r²SCAN gives cesium hydrosulfide (P2$_1$/m, No. 11) (at the lattice parameters of CsHSe) a softest optical mode frequency at q = 0 (negative if unstable) of 28.82 cm-1, a mean electronic dielectric constant ε$_∞$ of 2.550 and a long-wavelength index of refraction (isotropic average) of 1.597.